- LiCa2LaTi4O12 in I4/mmm: DFT-LDA unit cell volume (Z = 2) 445.0 Å³
- InAl3P2As2 in Pm, monoclinic: PBE+D3(BJ) unit cell volume (8 atoms) 182.5 Å³, volume per atom 22.81 Å³
- GeSi7 in I-42m, tetragonal: PET-MAD-S 1.6 (machine-learned potential) unit cell volume 327.4 Å³, number of formula units Z 2, volume per atom 20.46 Å³
- BaY2In3 in P4/mmm, tetragonal: DFT (PBE) unit cell volume 181.7 Å³, number of formula units Z 1
- Sr3SnO in P63/mmc, hexagonal: hybrid DFT (HSE06) unit cell volume 280.1 Å³, number of atoms in the cell 10
- InBN2 in R3: PBE+D3(BJ) unit cell volume (hexagonal axes) 447.0 Å³, number of atoms in the cell 36
- In3Al2N2Sb3 in R3m, rhombohedral: MACE-MPA-0 (machine-learned potential) unit cell volume (hexagonal axes, 30 atoms) 745.4 Å³, volume per atom 24.85 Å³
- Cu2InS3 in Cc, monoclinic: DFT (r2SCAN) unit cell volume 475.4 Å³, number of formula units Z 4, volume per atom 19.81 Å³
- Y2Al3Si2 in C2/m: DFT (PBEsol) unit cell volume 261.2 Å³, number of atoms in the cell 14
- RuGa15Bi8P8 in P1, triclinic: r2SCANh unit cell volume (32 atoms) 798.1 Å³
- LiWRu2 in Fm-3m, cubic: DFT (PBE) unit cell volume (Z = 4) 220.2 Å³
- Ti3WRu3Co in P4mm: MACE-MPA-0 (machine-learned potential) unit cell volume 114.4 Å³, number of formula units Z 1
- Cd3HgSe4 in Pc, monoclinic: DFT (r2SCAN) unit cell volume 466.1 Å³, number of formula units Z 2
- 2H delafossite silver cobalt oxide: PET-OMat-S (machine-learned potential) unit cell volume 89.28 Å³, number of formula units Z 2
- Ag3BiS4 in I-42m, tetragonal: DFT-LDA unit cell volume (Z = 2) 370.6 Å³, volume per atom 23.16 Å³
- CaAu6Sb2 in C2/m, monoclinic: DFT (r2SCAN) unit cell volume (18 atoms) 407.9 Å³
- BaSrCo4O6 in C2/m, monoclinic: DFT (PBEsol) (remark: doubtful: it relaxed to a cell whose proportions differ from the given one's by over 8%) unit cell volume 323.9 Å³, number of formula units Z 2
- SnSi4Ge5 in I-4m2, tetragonal: DFT (PBE) unit cell volume 467.5 Å³, number of formula units Z 2
- Sr2CuOsO6 in I4/m, tetragonal: SevenNet-0 (machine-learned potential) unit cell volume (20 atoms) 254.0 Å³, volume per atom 12.70 Å³
- RuAg2O2F4 in C2/m: DFT-LDA unit cell volume (Z = 2) 221.7 Å³
- NbO-type tungsten mononitride: optPBE-vdW unit cell volume (6 atoms) 70.80 Å³
- defect chalcopyrite CdIn2Te4 in I-4: DFT (r2SCAN) unit cell volume 509.0 Å³, number of formula units Z 2
- EuC2 (europium dicarbide) in C2/c, monoclinic: PET-OMat-S (machine-learned potential) unit cell volume (Z = 4) 201.4 Å³
- YScIn2N4 in C2, monoclinic: DFT (PBE) unit cell volume 420.3 Å³, number of formula units Z 4
- Ba2ZnV2O8 in P21/c, monoclinic: LAK unit cell volume (52 atoms) 809.6 Å³
- Y4AuZn3 in P4/mmm, tetragonal: DFT (r2SCAN) unit cell volume 181.8 Å³, number of atoms in the cell 8
- Pt8In2Bi in P4/mmm: DFT (PBE) unit cell volume (Z = 1) 197.3 Å³
- CaIr4B4 in P42/n: DFT (r2SCAN) unit cell volume (Z = 2) 228.8 Å³
- BaCu2O2 in I41/amd: DFT (r2SCAN) unit cell volume (20 atoms) 329.4 Å³
- ScHfZn4 in F-43m, cubic: DFT (r2SCAN) unit cell volume (24 atoms) 391.9 Å³
- AlAs3S5Cl4 in P21/m: r2SCAN+rVV10 unit cell volume 682.0 Å³, number of formula units Z 2
- TaNb2N3 in Immm: MACE-MPA-0 (machine-learned potential) unit cell volume (Z = 2) 134.3 Å³